[r²SCAN+rVV10] La2Mg2Sb3 (space group C2/m): distance to the convex hull = 50 meV/atom, cohesive energy Ec = 3.92 eV atom⁻¹, N(EF) = 0.59 per eV per atom, bare Sommerfeld coefficient = 9.66 mJ/(mol K²), ρ_calc = 5.54 g/cm3, heat of formation with spin-orbit effects included = -0.996 eV atom⁻¹
[r2SCAN meta-GGA] Tb4Co2C3 (space group P2/m): distance to the convex hull = 0.0 meV/atom, N(EF) = 0.37 per eV per atom, bare Sommerfeld coefficient = 7.74 mJ/(mol K²), ρ_calc = 8.15 g/cm3, net magnetic moment excluding 4f moments = 0.15 μB per formula unit
[r2SCAN meta-GGA] LaYAgZn (space group P4mm): distance to the convex hull = 7 meV/atom, cohesive energy Ec = 3.42 eV atom⁻¹, N(EF) = 0.68 per eV per atom, bare Sommerfeld coefficient = 6.40 mJ/(mol K²), ρ_calc = 6.64 g/cm3
[r2SCAN meta-GGA] GdYAl6 (space group P-6m2): distance to the convex hull = 0.0 meV/atom, cohesive energy Ec = 4.17 eV atom⁻¹, N(EF) = 0.31 per eV per atom, bare Sommerfeld coefficient = 5.76 mJ/(mol K²), ρ_calc = 4.28 g/cm3